First-principles data

* AlB2N3 (I-4m2), biaxial ε∥ = +0.8%, (001) plane: DFT (PBEsol) (remark: doubtful) CBM effective mass 0.39 m0
* LiCaAs (Pnma): r²SCAN, without spin-orbit coupling CBM effective mass 0.63 m0
* SrSn3S4 (R3m): r²SCAN+rVV10 CBM effective mass 0.65 m0
* ordered Sc0.5Al0.5N (R3m), uniaxial strain ε = +0.8% along [1-100]: BLYP (remark: doubtful: the k-points may have missed a band edge, or a crossing of bands) CBM effective mass 1.72 m0
* In7Te10 (R32): r²SCAN+rVV10 CBM effective mass 0.88 m0
* BeTe (F-43m), +1% uniaxial strain along [111], other dimensions held: TASK CBM effective mass 0.35 m0
* Ba4Cl5F3 (P-43m): DFT-LDA CBM effective mass 0.46 m0
* LuCuS2 (Pnma): r²SCAN+D4 CBM effective mass 0.69 m0
* goethite (HFeO2) (Pnma), +0.5% uniaxial strain along [100]: DFT (PBE) CBM effective mass 2.50 m0
* Sc3GaAl2N6 (Amm2), +2.4% biaxial strain in the (100) plane, other dimensions held: r2SCAN meta-GGA CBM effective mass 0.33 m0
* Tl2Sn2S3 (C2/c): r2SCAN meta-GGA CBM effective mass 0.34 m0
* Zn2SeCl2 (C2): r²SCAN+rVV10 CBM effective mass 0.29 m0